DFT results

formula	symmetry	theory	remark	result
tetragonal Y<sub>3</sub>Ag<sub>2</sub>Ga	P4/mmm	LDA	-	cell volume V (6 atoms) 131.2 Å³
Cu3Au-type VPt<sub>3</sub>	-	AM05	-	cell volume (Z = 1) 57.48 Å³
orthorhombic ordered Cd<sub>0.5</sub>Mg<sub>0.25</sub>Zn<sub>0.25</sub>Te	Fmm2	PET-OMat-S (machine-learned potential)	-	unit cell volume (32 atoms) 1091 Å³
tetragonal CdSc<sub>2</sub>Se<sub>4</sub>	P-42m	LDA	-	volume of the unit cell 189.5 Å³; number of formula units Z 1; volume per atom 27.08 Å³
hexagonal InGaSSe	P-6m2	PET-OMAD-S+D3(BJ) (machine-learned potential)	-	volume of the unit cell 189.0 Å³; number of formula units Z 2; volume per atom 23.63 Å³
monoclinic CuHgSbSe<sub>3</sub>	Cc	r²SCAN+rVV10	-	unit cell volume (24 atoms) 583.4 Å³
tetragonal MoRu<sub>2</sub>Al	P4/mmm	SevenNet-0 (machine-learned potential)	-	conventional cell volume (4 atoms) 57.11 Å³
SnMoSe4	P-3m1	PBE+D3(BJ)	-	unit-cell volume (Z = 2) 264.5 Å³; volume per atom 22.04 Å³
trigonal Rb<sub>3</sub>Li<sub>2</sub>AgF<sub>9</sub>	P-3m1	r²SCAN	-	conventional cell volume (15 atoms) 223.4 Å³
tetragonal AuCuGa<sub>4</sub>	P4/mmm	PET-OMat-S (machine-learned potential)	-	cell volume V 108.8 Å³; number of atoms in the cell 6
monoclinic Mg<sub>3</sub>MnO<sub>2</sub>(BO<sub>3</sub>)<sub>2</sub>	C2/m	r²SCAN+U	-	cell volume V (Z = 2) 261.8 Å³; volume per atom 9.350 Å³
orthorhombic CoIrS<sub>3</sub>	Pna2<sub>1</sub>	r²SCAN+rVV10	-	volume of the conventional unit cell (Z = 4) 292.0 Å³
orthorhombic Ta<sub>3</sub>N	C222<sub>1</sub>	r²SCAN	-	conventional cell volume 236.0 Å³; number of atoms in the cell 16
monoclinic AgCuFeCrO<sub>4</sub>	P2/c	r²SCAN+U	-	cell volume (Z = 4) 374.1 Å³
MnCr2O4	Fd-3m	HSE	-	cell volume 597.5 Å³; number of atoms in the cell 56
tetragonal La<sub>14</sub>AlSn	P4/mmm	r²SCAN	-	volume of the unit cell (Z = 1) 552.5 Å³
Ag2ZnGeS4	I-42m	vdW-DF-cx	-	unit-cell volume 346.4 Å³; number of formula units Z 2; volume per atom 21.65 Å³
hexagonal HfNbC<sub>2</sub>	P-6m2	MACE-MPA-0 (machine-learned potential)	-	volume of the conventional unit cell 49.40 Å³; number of formula units Z 1; volume per atom 12.35 Å³
rhombohedral Tl<sub>2</sub>O	R-3m	revPBE+D3	-	unit cell volume (hexagonal axes) 418.3 Å³; number of atoms in the cell 18
Zn2MoO4(TeO3)	P21	PBE0	-	volume of the unit cell (Z = 2) 320.5 Å³
monoclinic PdSe<sub>2</sub>	P2<sub>1</sub>/c	WC	doubtful: the cell's symmetry or starting geometry may have kept it from a lower structure	volume of the conventional unit cell 123.9 Å³; number of formula units Z 2
VWO5	Pmma	GGA-PBE	-	volume of the conventional unit cell (Z = 2) 166.3 Å³; volume per atom 11.88 Å³
monoclinic Zr<sub>6</sub>ScGa<sub>2</sub>O<sub>3</sub>	C2/m	r²SCAN+D3(BJ)-ATM	-	unit cell volume (24 atoms) 396.6 Å³
Ba2MgAu3Bi4	P-4m2	r²SCAN+rVV10	-	conventional cell volume 289.9 Å³; number of atoms in the cell 10
rhombohedral AgGaTe<sub>2</sub>	R-3m	LDA	-	conventional cell volume (hexagonal axes) 276.6 Å³; number of atoms in the cell 12
monoclinic ordered LiGaSe<sub>1.5</sub>S<sub>0.5</sub>	C2	r²SCAN	-	cell volume V 359.2 Å³; number of atoms in the cell 16
Ga4GeSb2Se	I-42m	SevenNet-0 (machine-learned potential)	-	cell volume 437.4 Å³; number of formula units Z 2; volume per atom 27.34 Å³
orthorhombic WTiSi<sub>2</sub>	Imm2	GGA-PBEsol	-	unit cell volume 115.4 Å³; number of atoms in the cell 8; volume per atom 14.42 Å³
monoclinic In<sub>3</sub>Al<sub>3</sub>AsP<sub>2</sub>Bi<sub>3</sub>	Cm	PET-OMat-S+D3(BJ) (machine-learned potential)	-	volume of the unit cell (Z = 2) 700.5 Å³
tetragonal RbCaAs	P4/nmm	LDA	-	unit-cell volume (Z = 2) 193.8 Å³; volume per atom 32.30 Å³
tetragonal Mg<sub>5</sub>AgAu<sub>4</sub>	P4/mmm	r²SCAN	-	unit cell volume 175.9 Å³; number of formula units Z 1; volume per atom 17.59 Å³
trigonal RbLiIrCl<sub>6</sub>	P-31m	GGA-PBEsol	-	volume of the unit cell (Z = 2) 460.2 Å³; volume per atom 25.56 Å³